Task: estimate the r2SCAN+rVV10 result for Li3Zn2Al7Sb4Te8 (P1).
Answer: volume per atom 29.1 A^3/atom